{"formula": "Ta2NbAsSb2", "sg": "Amm2", "xc": "r2SCAN", "unit cell volume (12 atoms) [Å³]": 239.2, "volume per atom [Å³]": 19.93}
{"formula": "GaAl2AsP2", "sg": "Cm", "xc": "PBEsol", "unit cell volume [Å³]": 253.4, "number of formula units Z": 2}
{"formula": "LaSc2BO6", "sg": "R32", "xc": "MACE-MPA-0 (machine-learned potential)", "unit cell volume (hexagonal axes) [Å³]": 369.0, "number of formula units Z": 3}
{"formula": "RhIn2", "sg": "P4/mmm", "xc": "r2SCAN", "unit cell volume [Å³]": 63.30, "number of formula units Z": 1}
{"formula": "Fe7Ge3", "sg": "C2/m", "xc": "r2SCAN", "conventional cell volume [Å³]": 251.2, "number of atoms in the cell": 20}
{"formula": "ZrGeN2", "sg": "P4/mmm", "xc": "PBEsol", "unit cell volume [Å³]": 47.27, "number of atoms in the cell": 4, "volume per atom [Å³]": 11.82}
{"formula": "Mg2CoCu3O6", "sg": "Pm", "xc": "r2SCAN", "volume of the unit cell (12 atoms) [Å³]": 117.6}
{"formula": "Re", "sg": "Fm-3m", "xc": "PBE", "volume of the conventional unit cell [Å³]": 59.92, "number of atoms in the cell": 4}
{"formula": "Ga8PN5As2", "sg": "Imm2", "xc": "PBEsol", "volume of the conventional unit cell [Å³]": 476.3, "number of atoms in the cell": 32}
{"formula": "Hf3Nb", "sg": "Cmcm", "xc": "r2SCAN", "cell volume (16 atoms) [Å³]": 337.9, "volume per atom [Å³]": 21.12}
{"formula": "In3AlSb4", "sg": "P-43m", "xc": "r²SCAN+rVV10", "unit cell volume [Å³]": 265.5, "number of atoms in the cell": 8}
{"formula": "AgSO3F", "sg": "P21", "xc": "r2SCAN", "cell volume V [Å³]": 168.8, "number of formula units Z": 2}
{"formula": "A15 V3Si", "sg": "Pm-3n", "xc": "rev-vdW-DF2", "unit-cell volume [Å³]": 103.0, "number of atoms in the cell": 8, "volume per atom [Å³]": 12.87}
{"formula": "Lu3TaN4", "sg": "Cmmm", "xc": "PET-OMAD-S (machine-learned potential)", "unit cell volume (Z = 2) [Å³]": 191.0, "volume per atom [Å³]": 11.94}
{"formula": "SrCuInSe3", "sg": "P21/m", "xc": "PBEsol", "unit cell volume (12 atoms) [Å³]": 287.2}
{"formula": "vacancy-ordered double perovskite K2SnI6", "sg": "Fm-3m", "xc": "PBEsol", "volume of the conventional unit cell (Z = 4) [Å³]": 1483, "volume per atom [Å³]": 41.20}
{"formula": "CsCl-type LiAg", "sg": "Pm-3m", "xc": "PET-MAD-S 1.6 (machine-learned potential)", "cell volume (2 atoms) [Å³]": 31.21, "volume per atom [Å³]": 15.61}
{"formula": "Sc4MgAl8", "sg": "I4/m", "xc": "r2SCAN", "conventional cell volume [Å³]": 480.5, "number of formula units Z": 2}
{"formula": "NaCl-type ZrAs", "xc": "PBEsol", "unit cell volume [Å³]": 157.8, "number of formula units Z": 4}
{"formula": "Hf2CN", "sg": "P4/mmm", "xc": "r2SCAN", "unit cell volume [Å³]": 48.12, "number of formula units Z": 1}
{"formula": "KGaGeAs2", "sg": "P63mc", "xc": "r2SCAN", "volume of the unit cell (Z = 2) [Å³]": 253.5, "volume per atom [Å³]": 25.35}
{"formula": "Cd5S2Se2Te", "sg": "R3m", "xc": "HISS", "unit cell volume (hexagonal axes) [Å³]": 846.6, "number of formula units Z": 3}
{"formula": "Pb2Cd2SeTe3", "sg": "Pmmm", "xc": "PBEsol", "volume of the conventional unit cell (8 atoms) [Å³]": 231.9, "volume per atom [Å³]": 28.98}
{"formula": "SrNbO3", "sg": "R-3c", "xc": "PBEsol", "cell volume V (hexagonal axes, 30 atoms) [Å³]": 387.1, "volume per atom [Å³]": 12.90}